Crystal	Symmetry	System	Theory	Remark	Result
tantalum niobium tungsten sulfide Ta2NbWS8	Pmm2	arsenic at the sulfur position (AsS) (site 4 of 4), 1-in-32 replacement	MS-PBEl	-	density of states within about 0.4 eV of the Fermi level 0.535 states/eV per atom
intermetallic MnIr3	P6_3/mmc	-	r²SCAN	not the ground state	density of states within about 0.4 eV of the Fermi level 1.027 states/eV per atom; spin polarisation near the Fermi level 46.38 %; shear modulus (Hill average) 121.8 GPa; Young's modulus (Hill average) 314.9 GPa; elastic constant C11 427.6 GPa; elastic constant C12 131.2 GPa
barium scandium lead oxide Ba2ScPbO6	Fm-3m	neutral interstitial carbon (C_i), 30 atoms per supercell	HSE06	doubtful: the average over energy may be far from the value at the Fermi level itself, and can even change the other way	density of states within about 0.4 eV of the Fermi level 0.088 states/eV per atom
ThPo2Br2	C2/m	-	r²SCAN	doubtful	density of states within about 0.4 eV of the Fermi level 0.172 states/eV per atom
RuFe2Al3	P4/mmm	-	AM05	-	density of states within about 0.4 eV of the Fermi level 0.890 states/eV per atom; spin polarisation near the Fermi level -49.97 %; largest spin moment on one atom 1.591 μB
tungsten semicarbide	I4/mcm	-	HSE06	-	density of states within about 0.4 eV of the Fermi level 0.372 states/eV per atom; highest zone-centre vibration of the computed cell 700.9 cm⁻¹
intermetallic Ti6PtAu	Pm-3	neutral titanium-on-gold antisite (TiAu), 32 atoms per supercell	MS0	-	density of states within about 0.4 eV of the Fermi level 1.206 states/eV per atom
titanium rhodium nickel antimonide Ti2RhNiSb2	R3m	gallium at the antimony position (GaSb) (next to 3 Ni, 1 Rh and 6 Ti), 1-in-8 replacement	r²SCAN	-	density of states within about 0.4 eV of the Fermi level 0.682 states/eV per atom
barium ruthenium vanadium oxide BaRuV2O8	P-3m1	tantalum at the vanadium position (Ta_V), 1-in-6 replacement	GGA-PBEsol	-	density of states within about 0.4 eV of the Fermi level 0.297 states/eV per atom; spin polarisation near the Fermi level -68.71 %; net spin moment of the cell 5.998 μB; largest spin moment on one atom 1.090 μB
intermetallic Ti3IrRh2	P4/mmm	-	GGA-PBEsol	-	density of states within about 0.4 eV of the Fermi level 1.030 states/eV per atom